First-principles data

r2SCAN predicts that Mg3RhPd2In3 (P-62m) has an energy above hull of 35 meV/atom, a cohesive energy of 3.39 eV/atom, a states at Fermi level of 0.37 per eV per atom, an unenhanced Sommerfeld coefficient of 7.92 mJ/(mol K²) and a density of 7.32 g/cm³. r2SCAN+rVV10 gives Rb2MnFeSe4 (Fddd) an energy above hull of 39 meV/atom, a cohesive energy of 3.59 eV/atom, a states at Fermi level of 0.38 per eV per atom, an unenhanced Sommerfeld coefficient of 7.12 mJ/(mol K²) and a density of 4.23 g/cm³. PBEsol+DMFT predicts that Ti2Cu4Ni2B (I4/mmm) has an electronic heat capacity coefficient γ of 34.515 mJ/(mol K²). r2SCAN+DMFT at 600 K with a fixed double counting predicts that HfTiZnN (Cmcm, #63) (double counting: fixed, bands: r2scan, kelvin: 600) has a magnetic ions' share of the states at the poorer edge of the gap by DMFT, taken as 0 if there is no gap or a wide band sets it of 0.00 % and an electronic heat capacity coefficient by DMFT of 4.92 mJ/(mol K²).